{"formula": "Bi8PdGe7Se20", "sg": "Cm", "xc": "r²SCAN+rVV10", "volume of the conventional unit cell [Å³]": 1854, "number of atoms in the cell": 72, "volume per atom [Å³]": 25.75}
{"formula": "Si2PoSe3", "sg": "Cm", "xc": "r²SCAN+rVV10", "cell volume [Å³]": 368.3, "number of atoms in the cell": 12}
{"formula": "ZrWN2", "sg": "P-3m1", "xc": "MACE-MPA-0 (machine-learned potential)", "conventional cell volume [Å³]": 44.80, "number of formula units Z": 1, "volume per atom [Å³]": 11.20}
{"formula": "Tl3VS4", "sg": "I-43m", "xc": "revPBE", "unit cell volume [Å³]": 482.6, "number of formula units Z": 2, "volume per atom [Å³]": 30.16}
{"formula": "B3N2As", "sg": "C222", "xc": "PET-MAD-S 1.6 (machine-learned potential)", "conventional cell volume [Å³]": 199.8, "number of atoms in the cell": 24}
{"formula": "KCuO", "sg": "I4/mmm", "xc": "r²SCAN", "cell volume (24 atoms) [Å³]": 469.0}
{"formula": "Cu3AsSe4", "sg": "P-43m", "xc": "GGA-PBEsol", "conventional cell volume [Å³]": 168.6, "number of atoms in the cell": 8, "volume per atom [Å³]": 21.07}
{"formula": "La2Y2PSbBi2", "sg": "P2/m", "xc": "DFT-LDA", "unit cell volume [Å³]": 235.6, "number of formula units Z": 1}
{"formula": "Sr2AuP", "sg": "Fm-3m", "xc": "PET-MAD-S 1.6 (machine-learned potential)", "unit cell volume (Z = 4) [Å³]": 421.9, "volume per atom [Å³]": 26.37}
{"formula": "SiGe5N8", "sg": "Pm", "xc": "CHGNet 0.3.0 (machine-learned potential)", "unit cell volume [Å³]": 173.5, "number of atoms in the cell": 14, "volume per atom [Å³]": 12.39}
{"formula": "Lu3Y5O12", "sg": "P1", "xc": "r²SCAN", "conventional cell volume [Å³]": 581.2, "number of atoms in the cell": 40}
{"formula": "strontium aluminate", "sg": "Pnma", "xc": "HSE", "unit cell volume (28 atoms) [Å³]": 282.8}